Computed values

Pb2Te3 (C2/c) by r²SCAN+rVV10 → S_vib at 50 K 77.0 J/(mol K), S_vib at 100 K 147.5 J/(mol K), S_vib at 200 K 229.0 J/(mol K), S_vib at 298 K 278.0 J/(mol K), S_vib at 600 K 364.5 J/(mol K), S_vib at 1000 K 428.5 J/(mol K)